formula; space group; functional; result
Y2CoSn4; Amm2, orthorhombic; DFT (r2SCAN); "4d orbital population per Y atom (occupied states) 2.2; yttrium 4d band centre (filled states only, Fermi level at zero) -2.28 eV; 3d orbital population per Co atom (occupied states) 8.1; cobalt 3d band centre (filled states only, Fermi level at zero) -1.62 eV; 5s orbital population per Sn atom (occupied states) 1.4; tin 5s band centre (filled states only, Fermi level at zero) -7.67 eV"
ordered Hf0.5Ti0.5Zn3; P-6m2, hexagonal; DFT (r2SCAN); "5d orbital population per Hf atom (occupied states) 4.2; hafnium 5d band centre (filled states only, Fermi level at zero) -2.21 eV; 3d orbital population per Ti atom (occupied states) 3.4; titanium 3d band centre (filled states only, Fermi level at zero) -1.46 eV; 3d orbital population per Zn atom (occupied states) 9.9; zinc 3d band centre (filled states only, Fermi level at zero) -7.54 eV"
C16H12Cl2O3; Cc, monoclinic; r2SCAN+rVV10; "2p orbital population per C atom (occupied states) 2.7; occupied C 2p band center relative to the valence band maximum -4.90 eV; 1s orbital population per H atom (occupied states) 0.7; occupied H 1s band center relative to the valence band maximum -5.66 eV; 2p orbital population per O atom (occupied states) 4.6; occupied O 2p band center relative to the valence band maximum -3.47 eV"
LaPtAu11; C2/m, monoclinic; DFT (r2SCAN); "5d orbital population per Au atom (occupied states) 9.7; gold 5d band centre (filled states only, Fermi level at zero) -4.36 eV"
HfNbRu2; Fm-3m, cubic; DFT (r2SCAN); "5d orbital population per Hf atom (occupied states) 2.9; hafnium 5d band centre (filled states only, Fermi level at zero) -3.57 eV; 4d orbital population per Nb atom (occupied states) 4.0; niobium 4d band centre (filled states only, Fermi level at zero) -3.50 eV; 4d orbital population per Ru atom (occupied states) 7.3; ruthenium 4d band centre (filled states only, Fermi level at zero) -3.45 eV"
Ti2Ni2Sn; Cmmm, orthorhombic; DFT (r2SCAN); "5p orbital population per Sn atom (occupied states) 3.1; tin 5p band centre (filled states only, Fermi level at zero) -3.41 eV"
TlAuBr2Cl2; C2/c, monoclinic; r2SCAN+rVV10; "6s orbital population per Tl atom (occupied states) 2.0; occupied Tl 6s band center relative to the valence band maximum -2.81 eV; 6p orbital population per Tl atom (occupied states) 0.8; 5d orbital population per Au atom (occupied states) 9.1; occupied Au 5d band center relative to the valence band maximum -3.80 eV; 4p orbital population per Br atom (occupied states) 5.3"
Ag5PTe4Br2; Amm2, orthorhombic; r2SCAN+rVV10; "4d orbital population per Ag atom (occupied states) 9.9; occupied Ag 4d band center relative to the valence band maximum -3.66 eV; 3p orbital population per P atom (occupied states) 3.3; 5s orbital population per Te atom (occupied states) 1.8; occupied Te 5s band center relative to the valence band maximum -11.14 eV; 5p orbital population per Te atom (occupied states) 4.4"